Calculated properties

When RuCoNi (I4mm) is calculated with r²SCAN (remark: doubtful; another spin order may be lower), the total spin moment is 2.62 μB per formula unit.

We ran HSE on U2Ni3Al (P63/mmc) (remark: another spin order may be lower) and found that its total spin moment is 3.99 μB per formula unit.

When FeTe (Fm$\bar{3}$m) is calculated with r²SCAN (remark: not the ground state), the total spin moment is 3.55 μB per formula unit.

We ran r²SCANh on CsCa$_7$W$_8$O$_{31}$F (P1) and found that its total spin moment is 0.00 μB per formula unit.

When Ti$_2$SnO$_5$ (P2$_1$/c) is calculated with r²SCAN+rVV10, the total spin moment is 0.00 μB per formula unit.

We ran r²SCAN on Rh$_4$NiCu (P3m1) (remark: another spin order may be lower) and found that its total spin moment is 3.55 μB per formula unit.

We ran r²SCAN+rVV10 on KIn$_4$(PF$_6$)$_4$Br (I4) and found that its total spin moment is 0.00 μB per formula unit.

When MgIn$_2$Se$_4$ (R$\bar{3}$m) is calculated with r²SCAN+rVV10, the total spin moment is 0.00 μB per formula unit.

When hexagonal Co1 Te4 V1 (P-6m2) is calculated with LDA (remark: another spin order may be lower), the total spin moment is 0.66 μB per formula unit.

We ran r²SCAN on RbKPbO$_3$ (C2/c) and found that its total spin moment is 0.00 μB per formula unit.

We ran r²SCAN on MgTi$_2$TaN$_5$ (Cm) and found that its total spin moment is 0.00 μB per formula unit.

We ran r²SCAN+rVV10 on GdSc$_{23}$Te$_{12}$Se$_{24}$ (Pmm2) (remark: the magnetic order is undecided) and found that its total spin moment is 7.00 μB per formula unit.

We ran r²SCAN+D4 on HfSeS$_2$ (Pm) and found that its total spin moment is 0.00 μB per formula unit.

We ran r²SCAN on ScHf$_3$N$_5$ (Cmcm) and found that its total spin moment is 0.00 μB per formula unit.

We ran HSEsol on zinc-blende GaAs (F-43m) and found that its total spin moment is 0.00 μB per formula unit.

We ran TPSS on B2 MnPd (Pm$\bar{3}$m) (remark: not the ground state) and found that its total spin moment is 4.50 μB per formula unit.

When Ti$_3$N$_2$ (P$\bar{3}$m1) is calculated with r²SCAN, the total spin moment is 0.57 μB per formula unit.

We ran SCAN on Mn$_2$Ta$_2$O$_7$ (Fd$\bar{3}$m) (remark: not the ground state) and found that its total spin moment is 10.00 μB per formula unit.

We ran r²SCAN on W$_2$B$_3$ (Imm2) and found that its total spin moment is 0.00 μB per formula unit.

When MnCoP (Pnma) is calculated with LDA, the total spin moment is 3.02 μB per formula unit.

We ran r²SCAN+rVV10 on ThI2Br2 (Imma) and found that its total spin moment is 0.00 μB per formula unit.

We ran optB86b-vdW on ZrCl4 (P2/c) and found that its total spin moment is 0.00 μB per formula unit.

We ran HSE on LiAgPbMnCl$_6$ (R3) (remark: another spin order may be lower) and found that its total spin moment is 5.0 μB per formula unit.

We ran r²SCAN+rVV10 on NaCu2Se2 (I4/mmm) and found that its total spin moment is 0.00 μB per formula unit.

We ran r²SCAN+U on CsFe$_2$F$_7$ (Immm) and found that its total spin moment is 0.00 μB per formula unit.

When hexagonal Ag2 Co3 Tm1 (P6/mmm) is calculated with GGA-PBEsol (remark: another spin order may be lower), the total spin moment is 4.29 μB per formula unit.

We ran GGA-PBE on Cs$_2$CrCl$_4$ (Cmce) and found that its total spin moment is 4.00 μB per formula unit.

When Sr$_2$Cd$_6$In (Cmcm) is calculated with r²SCAN, the total spin moment is 0.00 μB per formula unit.

We ran GGA-PBEsol on TiTa$_2$Mn$_3$ (P4/mmm) and found that its total spin moment is 0.31 μB per formula unit.

We ran HSE on AgCrO$_4$ (P$\bar{1}$) (remark: the magnetic order is undecided) and found that its total spin moment is 0.00 μB per formula unit.

We ran GGA-PBEsol on NpPd3 (Pm-3m) and found that its total spin moment is 0.00 μB per formula unit.

When BaNi$_2$V$_2$O$_8$ (R$\bar{3}$) is calculated with r²SCAN+rVV10, the total spin moment is 0.00 μB per formula unit.